DFT results

When RuAl7 (Cmmm, no. 65) is calculated with r2SCAN, the volume of the conventional unit cell is 239.0 Å³ and the number of atoms in the cell is 16.
When LiTiTe2 (P-3m1, no. 164) is calculated with PBEsol, the volume of the conventional unit cell is 89.16 Å³ and the number of atoms in the cell is 4.